Crystal  Symmetry  Case  Theory  Remark  Result
rhombohedral Sb2Te3  R-3m  electrons  HSE06 + spin-orbit coupling  -  Seebeck coefficient at 900 K (doping 1e+19 per cm³) -67 μV/K; Seebeck coefficient at 900 K (doping 1e+20 per cm³) -154 μV/K
TiCo6Al  P4/mmm  -  r2SCAN  -  permittivity at 633 nm (ε1) -7.1; permittivity at 633 nm (ε2) 31
P3̄m1 SnS₂ (0001) deposited on Pm3̄m CsHgF₃ (100)  -  -  r2SCAN+rVV10 with HSE06 band edges  -  valence offset (film less substrate) -1.02 eV; conduction offset (film less substrate) -1.07 eV
Cu2BeSnS4  I-4  -  HSE06  -  calculated least direct gap 1.74 eV; calculated band gap with spin-orbit coupling 1.74 eV
cubic potassium hexabromostannate  -  -  r2SCAN+rVV10 shifted to the HSE06 gap  -  refractive index at long wavelengths 1.88; electronic permittivity 3.54; refractive index at 589 nm 1.96; onset of direct absorption at 1 per μm 2.75 eV; calculated onset above band gap 0.59 eV; onset of direct absorption at 10 per μm 3.67 eV
Ru₃Nb₂La  #123  -  PBEsol  without LO-TO splitting  top optical phonon 256 cm⁻¹
CdCa₂As₂  #36  -  r2SCAN+rVV10  -  mean electron mass 0.19 electron masses
MgCa₄Si₂N₆  #70  conduction electrons  r2SCAN + spin-orbit coupling  -  Seebeck coefficient at 300 K (doping 1e+18 per cm³) -456 μV/K; Seebeck coefficient at 300 K (doping 1e+19 per cm³) -278 μV/K; Seebeck coefficient at 300 K (doping 1e+20 per cm³) -158 μV/K; Seebeck coefficient at 300 K (doping 1e+21 per cm³) -52 μV/K